First-principles data

lead zinc selenide (Pb2ZnSe3) in P-3m1 was studied in DFT-LDA, where its volume of the conventional unit cell (Z = 1) equals 142.8 Å³.

WPt3 in Pm-3n was studied in DFT (PBEsol), where its volume of the conventional unit cell (Z = 2) equals 123.5 Å³ and its volume per atom equals 15.43 Å³.

Within MS1, intermetallic WRu4Al3 in Pmmm is found to have a volume of the conventional unit cell (Z = 1) of 109.8 Å³ and a volume per atom of 13.72 Å³.

Within LAK, cerium sulfide (CeS2) in Fm-3m is found to have a volume of the conventional unit cell (Z = 4) of 292.0 Å³.

titanium vanadium telluride (TiV3Te8) in R-3m was studied in r2SCAN+rVV10, where its volume of the conventional unit cell (hexagonal axes, Z = 3) equals 970.9 Å³ and its volume per atom equals 26.97 Å³.

tungsten molybdenum sulfide (WMoS4) in Cmm2 was studied in rVV10, where its volume of the conventional unit cell equals 225.4 Å³ and its number of formula units Z equals 2.

HfZr2Ru4Ge2Si2 in Immm was studied in SOGGA, where its volume of the conventional unit cell (Z = 2) equals 342.4 Å³ and its volume per atom equals 15.56 Å³.

lithium vanadium sulfide (Li2VS2) in P-3m1 was studied in r2SCAN+rVV10, where its volume of the conventional unit cell equals 75.95 Å³, its number of atoms in the cell equals 5 and its volume per atom equals 15.19 Å³.

intermetallic La8CoNi3 in Pm was studied in r2SCAN+rVV10, where its volume of the conventional unit cell equals 314.4 Å³ and its number of formula units Z equals 1.

Within DFT (r2SCAN), scandium nickel boride (ScNi2B2) in Cmmm is found to have a volume of the conventional unit cell (10 atoms) of 104.8 Å³ and a volume per atom of 10.48 Å³.

Sn4Pb in I4/m was studied in SOGGA, where its volume of the conventional unit cell (Z = 2) equals 267.1 Å³.

rubidium magnesium oxide (Rb2MgO2) in Ibam was studied in r2SCAN+rVV10, where its volume of the conventional unit cell (20 atoms) equals 371.4 Å³.